Computed values

formula, symmetry, system, method, a-axis κph within one 100 nm crystallite [W/m·K], intragrain lattice thermal conductivity along b for a grain size of 100 nm [W/m·K], "single-grain lattice thermal conductivity κl (c axis, 100 nm grain) [W/m·K]"
SiS2, #33, at a temperature of 300 K, r2SCAN, 4.8, 3.5, 5.3
Sr4PdO6, #167, at a temperature of 600 K, r2SCAN, 1.7, 1.7, 2.1
La2MnTiS6, P21/c, at 300 K, r2SCAN, 1.0, 1.1, 1.2
CsDyMo2O8, #13, at a temperature of 300 K, r2SCAN, 0.48, 1.1, 1.6
BiZrTaO6, #163, at a temperature of 300 K, r2SCAN, 1.5, 1.5, 1.4
Sr5SeS4, #12, at a temperature of 300 K, r2SCAN+rVV10, 4.3, 5.0, 4.4
SrSc2O4, Pnma, at 600 K, r2SCAN, 2.3, 4.9, 2.2
Cs2Sn(IO3)6, #148, at a temperature of 300 K, r2SCAN, 0.85, 0.85, 0.95
ZnIrTaO6, #102, at a temperature of 600 K, r2SCAN, 2.5, 2.5, 2.2
Cu2FeSiS4, Pmn21, at 300 K, r2SCAN, 2.6, 2.4, 2.8
HoSI, #59, at a temperature of 600 K, r2SCAN+rVV10, 1.3, 1.3, 0.19
YAuSnS3, Pnma, at 300 K, r2SCAN, 0.68, 1.4, 0.71
Mg2CdZn2S5, #119, at a temperature of 600 K, r2SCAN, 3.5, 3.5, 1.1
MgCoCr4O8, #119, at a temperature of 600 K, r2SCAN+U, 10, 10, 9.5
Gd2SnI2, #164, at a temperature of 600 K, r2SCAN+rVV10, 1.9, 1.9, 0.24
SrMn(BO3)2, #148, at a temperature of 600 K, r2SCAN+U, 4.4, 4.4, 2.0
Li3CeBi2, P-3m1, at 300 K, r2SCAN, 3.2, 3.2, 2.2
CdZnSi2As4, I-4, at 600 K, r2SCAN, 2.8, 2.8, 2.1
MgZnGe2O6, #15, at a temperature of 300 K, r2SCAN, 3.3, 2.6, 4.8
Mg2MnTe3, Cc, at 300 K, r2SCAN+rVV10, 4.0, 3.8, 4.1
La2ScAlS6, #14, at a temperature of 600 K, r2SCAN, 1.1, 1.1, 1.3
K2BeO2, P21/c, at 300 K, r2SCAN, 1.2, 0.85, 1.1
alpha-CdIn2Se4, -, at a temperature of 600 K, r2SCAN+rVV10, 1.6, 1.6, 1.0
Mn2FeNbO6, R3, at 300 K, r2SCAN+U, 3.7, 3.7, 3.2